Calculated properties

r2SCAN run on Mn12 P7 U2 (space group No. 174) finished: intraband plasma frequency = 1.26 eV, r.m.s. Fermi speed = 1.07 ×10⁵ m/s, figure of merit ρ_0λ = 38.9 ×10⁻¹⁶ Ω m², ħω_p,min = 0.81 eV, largest intraband plasma frequency = 1.87 eV, resistivity–mean free path product along the best axis = 19.2 ×10⁻¹⁶ Ω m²
r2SCAN run on Mo5 Nb1 V6 (space group No. 65) finished: intraband plasma frequency = 6.50 eV, r.m.s. Fermi speed = 5.14 ×10⁵ m/s, figure of merit ρ_0λ = 6.80 ×10⁻¹⁶ Ω m², ħω_p,min = 5.88 eV, largest intraband plasma frequency = 7.17 eV, resistivity–mean free path product along the best axis = 5.84 ×10⁻¹⁶ Ω m²
r2SCAN run on BaNi4As2 (space group R-3m) finished: intraband plasma frequency = 3.73 eV, r.m.s. Fermi speed = 4.07 ×10⁵ m/s, figure of merit ρ_0λ = 15.6 ×10⁻¹⁶ Ω m², ħω_p,min = 1.28 eV, largest intraband plasma frequency = 4.47 eV, resistivity–mean free path product along the best axis = 11.1 ×10⁻¹⁶ Ω m²
r2SCAN run on double perovskite Ba2ZnOsO6 finished: intraband plasma frequency = 1.48 eV, r.m.s. Fermi speed = 1.41 ×10⁵ m/s, figure of merit ρ_0λ = 34.1 ×10⁻¹⁶ Ω m², transport spin polarization = 100 %
r2SCAN run on Ba2Ni2Ga (space group C2/c) finished: intraband plasma frequency = 2.43 eV, r.m.s. Fermi speed = 3.55 ×10⁵ m/s, figure of merit ρ_0λ = 32.3 ×10⁻¹⁶ Ω m², ħω_p,min = 1.64 eV, largest intraband plasma frequency = 3.23 eV, resistivity–mean free path product along the best axis = 20.2 ×10⁻¹⁶ Ω m²
r2SCAN run on ZrGaSb (space group Fdd2) finished: intraband plasma frequency = 4.47 eV, r.m.s. Fermi speed = 7.19 ×10⁵ m/s, figure of merit ρ_0λ = 18.4 ×10⁻¹⁶ Ω m², ħω_p,min = 4.37 eV, largest intraband plasma frequency = 4.64 eV, resistivity–mean free path product along the best axis = 16.5 ×10⁻¹⁶ Ω m²
r2SCAN run on Sr2PdZn2 (space group Amm2) finished: intraband plasma frequency = 4.37 eV, r.m.s. Fermi speed = 6.22 ×10⁵ m/s, figure of merit ρ_0λ = 17.4 ×10⁻¹⁶ Ω m², ħω_p,min = 4.07 eV, largest intraband plasma frequency = 4.80 eV, resistivity–mean free path product along the best axis = 15.4 ×10⁻¹⁶ Ω m²
r2SCAN+rVV10 run on As2 La4 P1 Se1 (space group No. 10) finished: intraband plasma frequency = 3.33 eV, r.m.s. Fermi speed = 6.85 ×10⁵ m/s, figure of merit ρ_0λ = 30.5 ×10⁻¹⁶ Ω m², ħω_p,min = 3.29 eV, largest intraband plasma frequency = 3.35 eV, resistivity–mean free path product along the best axis = 29.9 ×10⁻¹⁶ Ω m²
r2SCAN run on Pd8 Ta1 Zn2 (space group No. 12) finished: intraband plasma frequency = 3.35 eV, r.m.s. Fermi speed = 3.44 ×10⁵ m/s, figure of merit ρ_0λ = 17.5 ×10⁻¹⁶ Ω m², ħω_p,min = 2.81 eV, largest intraband plasma frequency = 3.75 eV, resistivity–mean free path product along the best axis = 15.9 ×10⁻¹⁶ Ω m²
r2SCAN run on Ge3 Se4 (space group No. 12) finished: intraband plasma frequency = 3.26 eV, r.m.s. Fermi speed = 5.36 ×10⁵ m/s, figure of merit ρ_0λ = 26.0 ×10⁻¹⁶ Ω m², ħω_p,min = 3.01 eV, largest intraband plasma frequency = 3.59 eV, resistivity–mean free path product along the best axis = 22.4 ×10⁻¹⁶ Ω m²
r2SCAN run on Ca1 S8 Ta4 (space group No. 194) finished: intraband plasma frequency = 1.34 eV, r.m.s. Fermi speed = 2.41 ×10⁵ m/s, figure of merit ρ_0λ = 72.0 ×10⁻¹⁶ Ω m², ħω_p,min = 0.36 eV, largest intraband plasma frequency = 1.62 eV, resistivity–mean free path product along the best axis = 50.3 ×10⁻¹⁶ Ω m²
r2SCAN run on V4WMo3 (space group Pmmm) finished: intraband plasma frequency = 7.34 eV, r.m.s. Fermi speed = 6.90 ×10⁵ m/s, figure of merit ρ_0λ = 6.72 ×10⁻¹⁶ Ω m², ħω_p,min = 6.84 eV, largest intraband plasma frequency = 7.73 eV, resistivity–mean free path product along the best axis = 6.00 ×10⁻¹⁶ Ω m²
r2SCAN run on Au1 N1 Ti2 Zr1 (space group No. 123) finished: intraband plasma frequency = 2.83 eV, r.m.s. Fermi speed = 3.24 ×10⁵ m/s, figure of merit ρ_0λ = 22.5 ×10⁻¹⁶ Ω m², ħω_p,min = 2.35 eV, largest intraband plasma frequency = 3.04 eV, resistivity–mean free path product along the best axis = 19.2 ×10⁻¹⁶ Ω m²
r2SCAN run on Ge2 Ir1 Pt1 (space group No. 31) finished: intraband plasma frequency = 3.85 eV, r.m.s. Fermi speed = 8.05 ×10⁵ m/s, figure of merit ρ_0λ = 27.2 ×10⁻¹⁶ Ω m², ħω_p,min = 2.67 eV, largest intraband plasma frequency = 5.24 eV, resistivity–mean free path product along the best axis = 14.8 ×10⁻¹⁶ Ω m²
r2SCAN+rVV10 run on Ba1 Eu1 S3 Zn1 (space group No. 63) finished: intraband plasma frequency = 0.64 eV, r.m.s. Fermi speed = 1.42 ×10⁵ m/s, figure of merit ρ_0λ = 249 ×10⁻¹⁶ Ω m², ħω_p,min = 0.33 eV, largest intraband plasma frequency = 0.91 eV, resistivity–mean free path product along the best axis = 116 ×10⁻¹⁶ Ω m²
r2SCAN run on WAl6 (space group Cmcm) finished: intraband plasma frequency = 3.28 eV, r.m.s. Fermi speed = 4.37 ×10⁵ m/s, figure of merit ρ_0λ = 22.2 ×10⁻¹⁶ Ω m², ħω_p,min = 3.11 eV, largest intraband plasma frequency = 3.60 eV, resistivity–mean free path product along the best axis = 17.6 ×10⁻¹⁶ Ω m²
r2SCAN run on Ru1 Sc2 Zn3 (space group No. 194) finished: intraband plasma frequency = 3.89 eV, r.m.s. Fermi speed = 3.67 ×10⁵ m/s, figure of merit ρ_0λ = 12.6 ×10⁻¹⁶ Ω m², ħω_p,min = 3.72 eV, largest intraband plasma frequency = 4.22 eV, resistivity–mean free path product along the best axis = 10.3 ×10⁻¹⁶ Ω m²
r2SCAN run on LaMg3Al2 (space group Immm) finished: intraband plasma frequency = 2.40 eV, r.m.s. Fermi speed = 4.79 ×10⁵ m/s, figure of merit ρ_0λ = 43.7 ×10⁻¹⁶ Ω m², ħω_p,min = 2.32 eV, largest intraband plasma frequency = 2.47 eV, resistivity–mean free path product along the best axis = 41.3 ×10⁻¹⁶ Ω m²
r2SCAN run on Pd1 Ru3 Y4 (space group No. 123) finished: intraband plasma frequency = 5.08 eV, r.m.s. Fermi speed = 6.39 ×10⁵ m/s, figure of merit ρ_0λ = 12.9 ×10⁻¹⁶ Ω m², ħω_p,min = 4.75 eV, largest intraband plasma frequency = 5.67 eV, resistivity–mean free path product along the best axis = 11.2 ×10⁻¹⁶ Ω m²
r2SCAN run on Zr5Ru4Au (space group P4/mmm) finished: intraband plasma frequency = 3.98 eV, r.m.s. Fermi speed = 5.18 ×10⁵ m/s, figure of merit ρ_0λ = 17.5 ×10⁻¹⁶ Ω m², ħω_p,min = 2.57 eV, largest intraband plasma frequency = 4.52 eV, resistivity–mean free path product along the best axis = 13.7 ×10⁻¹⁶ Ω m²
r2SCAN run on Zr3Ti3Ge2Si (space group P-62m) finished: intraband plasma frequency = 2.43 eV, r.m.s. Fermi speed = 2.68 ×10⁵ m/s, figure of merit ρ_0λ = 23.9 ×10⁻¹⁶ Ω m², ħω_p,min = 1.83 eV, largest intraband plasma frequency = 3.32 eV, resistivity–mean free path product along the best axis = 12.6 ×10⁻¹⁶ Ω m²
r2SCAN run on Mo1 V4 W3 (space group No. 47) finished: intraband plasma frequency = 7.10 eV, r.m.s. Fermi speed = 5.80 ×10⁵ m/s, figure of merit ρ_0λ = 6.55 ×10⁻¹⁶ Ω m², ħω_p,min = 6.43 eV, largest intraband plasma frequency = 7.63 eV, resistivity–mean free path product along the best axis = 5.63 ×10⁻¹⁶ Ω m²
r2SCAN run on Au2 Gd1 Zn3 (space group No. 191) finished: intraband plasma frequency = 5.21 eV, r.m.s. Fermi speed = 6.79 ×10⁵ m/s, figure of merit ρ_0λ = 14.2 ×10⁻¹⁶ Ω m², ħω_p,min = 4.60 eV, largest intraband plasma frequency = 6.26 eV, resistivity–mean free path product along the best axis = 11.1 ×10⁻¹⁶ Ω m²
r2SCAN run on Sc7Fe2Se2 (space group Imm2) finished: intraband plasma frequency = 0.64 eV, r.m.s. Fermi speed = 0.98 ×10⁵ m/s, figure of merit ρ_0λ = 136 ×10⁻¹⁶ Ω m², ħω_p,min = 0.40 eV, largest intraband plasma frequency = 0.78 eV, resistivity–mean free path product along the best axis = 102 ×10⁻¹⁶ Ω m²